| formula | space group | method | heat capacity at constant volume (50 K) [J/(mol K)] | heat capacity at constant volume (100 K) [J/(mol K)] | heat capacity at constant volume (200 K) [J/(mol K)] | heat capacity at constant volume (298 K) [J/(mol K)] | heat capacity at constant volume (600 K) [J/(mol K)] | heat capacity at constant volume (1000 K) [J/(mol K)] |
|---|---|---|---|---|---|---|---|---|
| NH4Gd(C2O4)2·H2O | P2/c | r²SCAN+rVV10 | 50 | 122 | 214 | 269 | 368 | 433 |